DFT results

crystal & method & cell volume V (12 atoms) [Å³] \\
\hline
M'-type YTaO$_{4}$ & DFT (PBEsol) & 145.1 \\